First-principles data

Q: What does PBEsol with its own U and V give for CrOCl in Pmmn (on the r2SCAN+U+rVV10 structure)?
A: The Cr spin magnetic moment m$_s$ is 2.53 Bohr magnetons.